Calculated properties

| formula | space group | method | result |
|---|---|---|---|
| orthorhombic K5FeO4 (potassium iron oxide) | Pbca | r2SCAN+U | minimum Fe–O interatomic distance 1.91 Å; minimum K–O interatomic distance 2.58 Å |
| CsNiAcF6 | Imma | r2SCAN+U | minimum Ni–F interatomic distance 2.00 Å; minimum Ac–F interatomic distance 2.44 Å; minimum Cs–F interatomic distance 3.03 Å |